Calculated properties

Task: estimate the r²SCAN+D3(BJ) result for HfZr₂Se₃Te₃ (#8).
Answer: average distance between Te and its 3 nearest neighbours 2.894 Å